YZnBC (P4/nmm)
functional: r²SCAN
volume of the unit cell (8 atoms): 105.9 Å³

tetragonal YRuSiH (P4/nmm, No. 129)
functional: r²SCAN
unit cell volume: 119.4 Å³
number of atoms in the cell: 8

tetragonal RhNi3 (I4/mmm, No. 139)
functional: PBEsol
unit cell volume: 90.39 Å³
number of atoms in the cell: 8

monoclinic Mg3Fe2O5 (Cm, No. 8)
functional: r2SCAN+U
unit cell volume: 398.4 Å³
number of atoms in the cell: 40

LiY2AgTe4 (P-4)
functional: r2SCAN+rVV10
unit cell volume: 237.1 Å³
number of atoms in the cell: 8
volume per atom: 29.64 Å³

orthorhombic MnRuAs2 (Pmn21, No. 31)
functional: r²SCAN
cell volume V: 125.7 Å³
number of atoms in the cell: 8

trigonal AuCuSn2 (P-3m1, No. 164)
functional: PET-OMat-S (machine-learned potential)
unit cell volume (4 atoms): 86.47 Å³
volume per atom: 21.62 Å³

FeNi15Zn4 (P4/mmm)
functional: r²SCAN
cell volume (20 atoms): 219.4 Å³

hexagonal LiBeSb (P63mc, No. 186)
functional: HSE06
volume of the conventional unit cell (6 atoms): 99.96 Å³

tetragonal Na4ZnHg3As4 (I-42m, No. 121)
functional: r²SCAN
cell volume V: 552.1 Å³
number of formula units Z: 2

FePd5As (P4/mmm)
functional: r²SCAN
volume of the unit cell: 107.2 Å³
number of formula units Z: 1

tetragonal BaSnO2 (P4mm, No. 99)
functional: PBE+D3
cell volume V (4 atoms): 74.99 Å³

orthorhombic RbKIBr (Pmmn, No. 59)
functional: PBE
unit-cell volume (8 atoms): 440.2 Å³

monoclinic Bi5Cu4S10 (C2/m, No. 12)
functional: r²SCAN
unit cell volume: 837.1 Å³
number of atoms in the cell: 38

monoclinic TiV3O9 (C2/m, No. 12)
functional: r2SCAN+U
unit cell volume (Z = 4): 621.9 Å³

tetragonal Ni2CuSn (P4/mmm, No. 123)
functional: r²SCAN
unit cell volume: 51.95 Å³
number of atoms in the cell: 4
volume per atom: 12.99 Å³